At the r²SCAN level, Ca$_{2}$CdO$_{3}$ (Immm) shows a conventional cell volume (12 atoms) of 161.7 Å³.

According to r2SCAN+rVV10, Na$_{2}$BaSi$_{4}$ (Ima2) has a cell volume V (56 atoms) of 1449 Å³ and a volume per atom of 25.87 Å³.

At the r²SCAN level, diiron nitride (Pnnm) shows a volume of the unit cell (6 atoms) of 60.06 Å³ and a volume per atom of 10.01 Å³.

At the BEEF-vdW level, V5Cu (P4/mmm) shows a volume of the unit cell (6 atoms) of 80.09 Å³ and a volume per atom of 13.35 Å³.